orthorhombic Al₂Au₃Mn (Cmmm) by r2SCAN → plasma energy 4.91 eV, Fermi velocity v_F (rms) 7.16 ×10⁵ m/s, λ × ρ_0 16.2 ×10⁻¹⁶ Ω m², lowest plasma frequency ω_p 4.02 eV, maximum plasma energy ħω_p 6.29 eV, ρ × λ (best axis) 10.6 ×10⁻¹⁶ Ω m²
orthorhombic Pt₃Ni₅ (Cmmm) by r2SCAN → plasma energy 6.22 eV, Fermi velocity v_F (rms) 3.82 ×10⁵ m/s, λ × ρ_0 6.32 ×10⁻¹⁶ Ω m², lowest plasma frequency ω_p 6.01 eV, maximum plasma energy ħω_p 6.44 eV, ρ × λ (best axis) 5.96 ×10⁻¹⁶ Ω m²
orthorhombic Ga₃CrMg₂ (Cmcm) by r2SCAN → plasma energy 3.54 eV, Fermi velocity v_F (rms) 5.67 ×10⁵ m/s, λ × ρ_0 23.7 ×10⁻¹⁶ Ω m², lowest plasma frequency ω_p 1.59 eV, maximum plasma energy ħω_p 4.73 eV, ρ × λ (best axis) 14.3 ×10⁻¹⁶ Ω m²
cubic AgPtNb₆ (Pm3̄) by r2SCAN → plasma energy 3.33 eV, Fermi velocity v_F (rms) 2.49 ×10⁵ m/s, λ × ρ_0 12.2 ×10⁻¹⁶ Ω m²
tetragonal PdMnY₂C (P4/mmm) by r2SCAN → plasma energy 3.15 eV, Fermi velocity v_F (rms) 3.79 ×10⁵ m/s, λ × ρ_0 20.2 ×10⁻¹⁶ Ω m², lowest plasma frequency ω_p 2.66 eV, maximum plasma energy ħω_p 3.96 eV, ρ × λ (best axis) 13.9 ×10⁻¹⁶ Ω m²
orthorhombic Ag₃Ba₆O (Cmc2₁) by r2SCAN → plasma energy 1.32 eV, Fermi velocity v_F (rms) 1.76 ×10⁵ m/s, λ × ρ_0 54.9 ×10⁻¹⁶ Ω m², lowest plasma frequency ω_p 1.23 eV, maximum plasma energy ħω_p 1.39 eV, ρ × λ (best axis) 51.6 ×10⁻¹⁶ Ω m²
hexagonal Al₁₁Mg (P6/mmm) by r2SCAN → plasma energy 9.70 eV, Fermi velocity v_F (rms) 12.5 ×10⁵ m/s, λ × ρ_0 6.88 ×10⁻¹⁶ Ω m², lowest plasma frequency ω_p 9.22 eV, maximum plasma energy ħω_p 9.92 eV, ρ × λ (best axis) 6.80 ×10⁻¹⁶ Ω m²
orthorhombic GaNi₂Ca₂ (Immm) by r2SCAN → plasma energy 3.99 eV, Fermi velocity v_F (rms) 5.03 ×10⁵ m/s, λ × ρ_0 17.1 ×10⁻¹⁶ Ω m², lowest plasma frequency ω_p 2.32 eV, maximum plasma energy ħω_p 5.82 eV, ρ × λ (best axis) 8.97 ×10⁻¹⁶ Ω m²
AmN (Fm-3m) by r2SCAN → plasma energy 3.64 eV, Fermi velocity v_F (rms) 2.81 ×10⁵ m/s, λ × ρ_0 10.5 ×10⁻¹⁶ Ω m², spin polarisation of the current 100 %
rhombohedral AlPdNiLa (R3m) by r2SCAN → plasma energy 4.79 eV, Fermi velocity v_F (rms) 5.44 ×10⁵ m/s, λ × ρ_0 13.0 ×10⁻¹⁶ Ω m², lowest plasma frequency ω_p 3.53 eV, maximum plasma energy ħω_p 5.31 eV, ρ × λ (best axis) 11.1 ×10⁻¹⁶ Ω m²
orthorhombic ZnLa₆Si₂ (Immm) by r2SCAN → plasma energy 1.52 eV, Fermi velocity v_F (rms) 1.94 ×10⁵ m/s, λ × ρ_0 45.1 ×10⁻¹⁶ Ω m², lowest plasma frequency ω_p 1.13 eV, maximum plasma energy ħω_p 1.95 eV, ρ × λ (best axis) 29.7 ×10⁻¹⁶ Ω m²
hexagonal Bi₂NiZr₃Hf₃ (P6̄2m) by r2SCAN → plasma energy 3.09 eV, Fermi velocity v_F (rms) 3.56 ×10⁵ m/s, λ × ρ_0 18.8 ×10⁻¹⁶ Ω m², lowest plasma frequency ω_p 1.34 eV, maximum plasma energy ħω_p 5.01 eV, ρ × λ (best axis) 7.24 ×10⁻¹⁶ Ω m²
triclinic OsPbBa₂O₆ (P1̄) by r2SCAN → plasma energy 1.07 eV, Fermi velocity v_F (rms) 1.41 ×10⁵ m/s, λ × ρ_0 68.9 ×10⁻¹⁶ Ω m², lowest plasma frequency ω_p 0.87 eV, maximum plasma energy ħω_p 1.31 eV, ρ × λ (best axis) 48.2 ×10⁻¹⁶ Ω m²
Mg8NiIn5 (I-4) by r2SCAN → plasma energy 3.97 eV, Fermi velocity v_F (rms) 6.61 ×10⁵ m/s, λ × ρ_0 22.3 ×10⁻¹⁶ Ω m², lowest plasma frequency ω_p 3.62 eV, maximum plasma energy ħω_p 4.14 eV, ρ × λ (best axis) 21.6 ×10⁻¹⁶ Ω m²
triclinic GaAuTe₃ (P1̄) by r²SCAN+rVV10 → plasma energy 0.37 eV, Fermi velocity v_F (rms) 2.29 ×10⁵ m/s, λ × ρ_0 941 ×10⁻¹⁶ Ω m², lowest plasma frequency ω_p 0.14 eV, maximum plasma energy ħω_p 0.52 eV, ρ × λ (best axis) 518 ×10⁻¹⁶ Ω m²
orthorhombic Ru₅Sc₂Si₃ (Cmc2₁) by r2SCAN → plasma energy 2.17 eV, Fermi velocity v_F (rms) 2.05 ×10⁵ m/s, λ × ρ_0 22.6 ×10⁻¹⁶ Ω m², lowest plasma frequency ω_p 1.36 eV, maximum plasma energy ħω_p 3.00 eV, ρ × λ (best axis) 11.8 ×10⁻¹⁶ Ω m²
tetragonal Pd₁₄TaZr (P4/mmm) by r2SCAN → plasma energy 3.97 eV, Fermi velocity v_F (rms) 3.36 ×10⁵ m/s, λ × ρ_0 13.0 ×10⁻¹⁶ Ω m², lowest plasma frequency ω_p 3.42 eV, maximum plasma energy ħω_p 4.21 eV, ρ × λ (best axis) 12.2 ×10⁻¹⁶ Ω m²
Ag7Al (P4/mmm) by r2SCAN → plasma energy 7.79 eV, Fermi velocity v_F (rms) 12.0 ×10⁵ m/s, λ × ρ_0 10.0 ×10⁻¹⁶ Ω m², lowest plasma frequency ω_p 7.77 eV, maximum plasma energy ħω_p 7.80 eV, ρ × λ (best axis) 9.79 ×10⁻¹⁶ Ω m²
orthorhombic GaInAg₄ (Cmcm) by r2SCAN → plasma energy 6.00 eV, Fermi velocity v_F (rms) 10.8 ×10⁵ m/s, λ × ρ_0 15.4 ×10⁻¹⁶ Ω m², lowest plasma frequency ω_p 5.33 eV, maximum plasma energy ħω_p 6.66 eV, ρ × λ (best axis) 12.5 ×10⁻¹⁶ Ω m²
monoclinic Zr₂Se₃ (C2/c) by r2SCAN → plasma energy 3.92 eV, Fermi velocity v_F (rms) 5.53 ×10⁵ m/s, λ × ρ_0 18.8 ×10⁻¹⁶ Ω m², lowest plasma frequency ω_p 2.39 eV, maximum plasma energy ħω_p 4.97 eV, ρ × λ (best axis) 12.1 ×10⁻¹⁶ Ω m²
orthorhombic Ga₂Zn₃Ag₇ (Fmmm) by r2SCAN → plasma energy 7.21 eV, Fermi velocity v_F (rms) 11.0 ×10⁵ m/s, λ × ρ_0 10.9 ×10⁻¹⁶ Ω m², lowest plasma frequency ω_p 6.98 eV, maximum plasma energy ħω_p 7.38 eV, ρ × λ (best axis) 10.6 ×10⁻¹⁶ Ω m²
monoclinic GaIrHf₂ (P2₁/m) by r2SCAN → plasma energy 2.37 eV, Fermi velocity v_F (rms) 3.31 ×10⁵ m/s, λ × ρ_0 31.3 ×10⁻¹⁶ Ω m², lowest plasma frequency ω_p 1.85 eV, maximum plasma energy ħω_p 3.01 eV, ρ × λ (best axis) 21.3 ×10⁻¹⁶ Ω m²
tetragonal PtCr₂MoN (P4/mmm) by r2SCAN → plasma energy 4.66 eV, Fermi velocity v_F (rms) 4.22 ×10⁵ m/s, λ × ρ_0 10.6 ×10⁻¹⁶ Ω m², lowest plasma frequency ω_p 4.49 eV, maximum plasma energy ħω_p 4.98 eV, ρ × λ (best axis) 9.27 ×10⁻¹⁶ Ω m²
tetragonal Ni₄Sr₂GeSb₃ (P4̄m2) by r2SCAN → plasma energy 4.28 eV, Fermi velocity v_F (rms) 5.07 ×10⁵ m/s, λ × ρ_0 14.1 ×10⁻¹⁶ Ω m², lowest plasma frequency ω_p 3.02 eV, maximum plasma energy ħω_p 4.79 eV, ρ × λ (best axis) 11.5 ×10⁻¹⁶ Ω m²